Computed values

fergusonite LuNbO4 (space group C2/c), Lu migration by the vacancy mechanism, charge: 3, path: the easiest that leads in all three directions | r2SCAN on a learned potential's paths | 3D migration barrier 4.01 eV